Computed values

ZrO2 (space group Pca21), interstitial Cu
functional: r²SCAN, against HSE06's band edges
E_C − E_D: 1.09 eV
ionization energy of the deepest defect level, measured from the nearer band edge: 2.02 eV
acceptor level above the VBM: 4.40 eV